First-principles data

At the PET-OMat-S (machine-learned potential) level, SrPbCu2As2 (P-3m1) shows a cell volume V (6 atoms) of 133.8 Å³. According to r2SCAN, cubic Ag2O (Pn-3m) has a cell volume V (6 atoms) of 107.4 Å³. At the r2SCAN level, Mn4Co5Ga (R-3m) shows a cell volume V (hexagonal axes) of 350.7 Å³ and a number of formula units Z of 3. At the PBEsol level, ZrNbTi$_2$Si$_4$ (Pm, monoclinic) shows a cell volume V (8 atoms) of 123.1 Å³. At the r2SCAN level, Ta$_{14}$NbSn (Cmmm, orthorhombic) shows a cell volume V (Z = 2) of 582.4 Å³. At the EAM (force field) level, CoCuAl$_3$ (P3m1, trigonal) shows a cell volume V (5 atoms) of 78.68 Å³ and a volume per atom of 15.74 Å³. At the WC level, La2O2PdSb2Zn (P-4m2) shows a cell volume V of 164.1 Å³ and a number of atoms in the cell of 8. At the PBEsol level, Nb2Ru (Fmmm) shows a cell volume V of 194.2 Å³ and a number of atoms in the cell of 12. According to r2SCAN, Sc$_2$SiS (R-3m, rhombohedral) has a cell volume V (hexagonal axes) of 231.4 Å³, a number of formula units Z of 3 and a volume per atom of 19.28 Å³. According to WC, Cs$_2$NaZnF$_6$ (Fm-3m, cubic) has a cell volume V of 656.5 Å³ and a number of atoms in the cell of 40. At the r2SCAN level, A15 Nb$_3$Pt (Pm-3n, cubic) shows a cell volume V of 138.0 Å³ and a number of formula units Z of 2. At the rev-vdW-DF2 level, SmBiW2O9 (Pnma) shows a cell volume V of 741.0 Å³ and a number of formula units Z of 4. At the MACE-MPA-0 (machine-learned potential) level, Ni$_4$Au$_3$Ag$_2$Sn$_3$ (P-3m1, trigonal) shows a cell volume V of 196.7 Å³, a number of formula units Z of 1 and a volume per atom of 16.39 Å³. At the MS2 level, LuRuZn4 (F-43m) shows a cell volume V of 350.0 Å³ and a number of formula units Z of 4. According to r2SCAN, KAuSe$_2$ (P2/m, monoclinic) has a cell volume V (4 atoms) of 119.6 Å³. According to r2SCAN, TiZr$_3$O$_8$ (C222, orthorhombic) has a cell volume V of 326.4 Å³ and a number of formula units Z of 2. At the r²SCAN+rVV10 level, Si$_2$C$_3$ (R3m, rhombohedral) shows a cell volume V (hexagonal axes, Z = 6) of 290.5 Å³ and a volume per atom of 9.685 Å³. At the PBEsol level, Ta2MoWN2 (P21/m) shows a cell volume V of 146.7 Å³ and a number of formula units Z of 2. At the PBE level, Lu2Co3Ru3B4 (Cmmm) shows a cell volume V (Z = 2) of 287.7 Å³. At the r2SCAN level, Cs$_2$InF$_6$ (P6$_3$mc, hexagonal) shows a cell volume V of 362.5 Å³, a number of formula units Z of 2 and a volume per atom of 20.14 Å³. At the r2SCAN level, Pt2TiO6 (Pnnm) shows a cell volume V of 191.9 Å³ and a number of formula units Z of 2. At the PBEsol level, Al$_3$Ga$_5$Si$_4$O$_{20}$ (P1, triclinic) (remark: doubtful: the cell isn't fully relaxed) shows a cell volume V (32 atoms) of 363.9 Å³. At the r2SCAN level, BaZnO (Cmcm, orthorhombic) shows a cell volume V (60 atoms) of 1154 Å³. According to LDA, PrRu4P12 (Im-3) has a cell volume V of 509.3 Å³ and a number of atoms in the cell of 34. According to PBE, LuPb2AsS6 (P4/mmm) has a cell volume V of 253.0 Å³, a number of atoms in the cell of 10 and a volume per atom of 25.30 Å³. According to PBEsol, Zr4GeSi (I422) has a cell volume V of 229.7 Å³ and a number of formula units Z of 2. According to r²SCAN+rVV10, Cs$_4$S$_5$ (Cm, monoclinic) has a cell volume V (Z = 2) of 639.2 Å³. According to r2SCAN, zinc blende manganese telluride has a cell volume V of 259.7 Å³ and a number of atoms in the cell of 8. According to r²SCAN+SOC, Al2Rh (C2/m) has a cell volume V of 172.4 Å³ and a number of atoms in the cell of 12. At the HSE06 level, Ti$_3$ZnC (P6$_3$/mmc, hexagonal) shows a cell volume V (Z = 2) of 139.3 Å³. At the PET-OMAD-S (machine-learned potential) level, HfZrO4 (Pmn21) shows a cell volume V (12 atoms) of 117.9 Å³. At the r²SCAN+rVV10 level, C14H8Cu2N14 (P21/c) shows a cell volume V (76 atoms) of 938.6 Å³.